r2SCAN gives intermetallic Ba2Ir2Cd (Immm, No. 71) a magnetic moment of 0.00 μB/formula unit.

r2SCAN gives intermetallic Mn2Ni3Pt3 (Pmmm, No. 47) a magnetic moment per formula unit of 10.76 μB.

r2SCAN gives Mg6Ni16Ge7 (magnesium nickel germanide) (Fm-3m, No. 225) a net magnetic moment of 0.00 μB/formula unit.

r2SCAN gives CaVN2 (calcium vanadium nitride) (P4/nmm, No. 129) a net magnetic moment of 1.0 μB/formula unit.

r2SCAN gives intermetallic YTa6Ru3 (P4/mmm, No. 123) a total magnetic moment of 0.00 μB per formula unit.

r2SCAN+rVV10 gives CuAuGeSe3 (P-1, No. 2) a net magnetisation of 0.00 μB per formula unit.

rev-vdW-DF2 gives TaRhTe2 (Pmna) a magnetic moment of 0.00 μB per formula unit.

r2SCAN+U predicts that InAl2TiO6 (P63/m) has a total magnetic moment of 0.00 μB/formula unit.